First-principles data

Q: What does r2SCAN give for AuIr₂La₃Mg₃ (P6̄2m)?
A: The E_hull is 0.0 meV per atom, the cohesive energy Ec is 4.52 eV/atom, the Fermi-level density of states is 0.68 per eV per atom, the bare linear specific-heat coefficient γb is 14.40 mJ/(mol K²), the theoretical density is 8.53 g cm⁻³ and the energy of formation including the spin-orbit interaction is -0.673 eV/atom.

Q: What does r2SCAN give for Ga₄O₇Sn (Pmn2₁)?
A: The constant-volume heat capacity at 50 K is 48 J/(mol K), the constant-volume heat capacity at 100 K is 108 J/(mol K), the constant-volume heat capacity at 200 K is 182 J/(mol K), the constant-volume heat capacity at 298 K is 226 J/(mol K), the constant-volume heat capacity at 600 K is 275 J/(mol K) and the constant-volume heat capacity at 1000 K is 290 J/(mol K).

Q: What does r2SCAN give for Co₆Sn₆Y (P6/mmm)?
A: The E_hull is 113 meV per atom, the cohesive energy Ec is 4.04 eV/atom, the Fermi-level density of states is 0.60 per eV per atom, the bare linear specific-heat coefficient γb is 18.6 mJ/(mol K²), the theoretical density is 8.80 g cm⁻³ and the energy of formation including the spin-orbit interaction is -0.034 eV/atom.

Q: What does r2SCAN give for CoMn₂Sn (Imm2)?
A: The cohesive energy Ec is 3.64 eV/atom, the Fermi-level density of states is 0.56 per eV per atom, the bare linear specific-heat coefficient γb is 5.32 mJ/(mol K²), the theoretical density is 7.91 g cm⁻³ and the energy of formation including the spin-orbit interaction is -0.027 eV/atom.